First-principles data

According to HSE06, TaAlIr$_{3}$ in Cmcm, #63 has a conventional cell volume of 295.6 Å³ and a number of atoms in the cell of 20.

According to r²SCAN, Co2Pt in I4/mmm has a cell volume V of 74.70 Å³ and a number of formula units Z of 2.